Computed values

[DFT-r2SCAN] In2VO4(PO4) in Amm2, orthorhombic: magnetic moment = 0.00 μB per formula unit
[DFT-r2SCAN] Eu2IrSn in R3m, rhombohedral: magnetic moment = 13.79 μB per formula unit
[DFT-PBE] Ba2SrCo3O6 in C2 (remark: another spin order may be lower): magnetic moment = 9.02 μB per formula unit
[r2SCAN+rVV10] Rb2AgAsSe4 in I-42m: magnetic moment = 0.00 μB/formula unit
[DFT-PBEsol] MgFeO2 in P4/mmm, tetragonal (remark: another spin order may be lower): total spin moment = 2.70 μB per formula unit
[DFT-r2SCAN] HfTiMoB2 in Amm2: magnetic moment = 0.00 μB/formula unit
[DFT-r2SCAN] BaCa2PN in Cc: magnetic moment = 0.00 μB per formula unit
[DFT-r2SCAN] Ca2FeWO6 in Fm-3m, cubic (remark: another spin order may be lower): net magnetic moment = 4.0 μB/formula unit
[DFT-r2SCAN] Be2MoN3 in P6_3/mmc, hexagonal (remark: the magnetic order is undecided): total spin moment = 0.59 μB/formula unit
[r2SCAN+rVV10] Ca3Au2Bi in P-3m1, trigonal: total magnetic moment = 0.00 μB/formula unit
[r2SCAN+rVV10] La2CuCrO6 in R-3: total spin moment = 1.0 μB/formula unit
[r2SCAN+U] Cu2MnFeIn2O8 in P2_1/m, monoclinic (remark: the magnetic order is undecided): magnetic moment = 1.00 μB per formula unit
[DFT-r2SCAN] Rh4SiP in P4/mmm: magnetic moment per formula unit = 0.00 μB
[DFT-HSE06] Ba3ZrTiRuO9 in Amm2, orthorhombic (remark: another spin order may be lower): magnetic moment per formula unit = 2.00 μB
[DFT-PBE] ThSn in Fm-3m: magnetic moment = 0.00 μB per formula unit
[r2SCAN+rVV10] Sr3TaO6 in P21/c (remark: the magnetic order is undecided): net moment = 1.0 μB/formula unit